DFT results

We ran r²SCAN+rVV10 on MnRb2S2 (space group Ibam) and found that its magnetic moment per atom is 0.00 μB/atom.
We ran DFT-r2SCAN on KRhF5 (space group Imma) and found that its magnetic moment per atom is 0.00 μB/atom.
When 2H-CoBaO3 (space group P6_3/mmc) is calculated with r²SCAN+U, the magnetic moment per atom is 0.20 μB/atom.
We ran DFT-r2SCAN on ZnNi12Si3 (space group P4/mmm) and found that its magnetic moment per atom is 0.15 μB/atom.
We ran DFT-r2SCAN on Cu2(PO4)F (space group C2/c) and found that its magnetic moment per atom is 0.00 μB/atom.
We ran DFT-r2SCAN on Al2SrLi2O2N2 (space group P4_2/m) and found that its magnetic moment per atom is 0.00 μB/atom.
We ran r²SCAN+U on CoBe2Cl6 (space group C2/c) and found that its magnetic moment per atom is 0.00 μB/atom.
We ran r²SCAN+U on Ni3Mo2O8(TeO3) (space group C2/m) and found that its magnetic moment per atom is 0.00 μB/atom.
When mullite-type Mn2YO5 is calculated with r²SCAN+U, the magnetic moment per atom is 0.00 μB/atom.
When CuRh7Mn8 (space group Pm-3m) is calculated with r²SCAN+rVV10, the magnetic moment per atom is 0.00 μB/atom.
We ran DFT-r2SCAN on La2Cu(SeO3)4 (space group P21/c) and found that its magnetic moment per atom is 0.00 μB/atom.
When hcp Ni (space group P6_3/mmc) (-1% equibiaxial strain in (10-10)) is calculated with DFT-PBEsol, the magnetic moment per atom is 0.59 μB/atom. When unstrained Ni (Fm-3m) is measured, the saturation moment per atom is 0.6 μB (bulk).
We ran DFT-PBEsol on Mo2BC (space group Cmcm) and found that its magnetic moment per atom is 0.00 μB/atom.
When DyKS2 (space group R-3m) is calculated with r²SCAN+rVV10 (remark: 4f moments left out), the magnetic moment per atom is 0.00 μB/atom.
We ran DFT-r2SCAN on MnTaP (space group P-62m) and found that its magnetic moment per atom is 0.24 μB/atom.
We ran DFT-PBEsol on the (110) surface of VMnCoSi (space group F-43m) (5.9 Å film) and found that its magnetic moment per atom is 0.07 μB/atom.
We ran DFT-PBEsol on an inverse trirutile WCr2O6(100) slab (space group P4_2/mnm) (film 4.6 angstroms in thickness) (remark: not the ground state) and found that its magnetic moment per atom is 0.67 μB/atom.
We ran DFT-r2SCAN on Ca2MnPt7P3 (space group I-4m2) and found that its magnetic moment per atom is 0.37 μB/atom.
When ordered Mg0.5Zn0.5O (space group Pmc2_1) is calculated with DFT-HSE06, the magnetic moment per atom is 0.00 μB/atom.
When ScBiCa2O6 (space group P2_1/c) is calculated with r²SCAN+rVV10, the magnetic moment per atom is 0.00 μB/atom.
When Cr2Se3 (space group P-31c) is calculated with DFT-PBEsol, the magnetic moment per atom is 1.20 μB/atom.
When MgCuS2 (space group R3m) is calculated with DFT-r2SCAN, the magnetic moment per atom is 0.00 μB/atom.
We ran DFT-r2SCAN on ZnCu3Te4 (space group I-42m) and found that its magnetic moment per atom is 0.00 μB/atom.
We ran PBEsol+U+SOC on scheelite VEuO4 and found that its magnetic moment per atom is 0.99 μB/atom.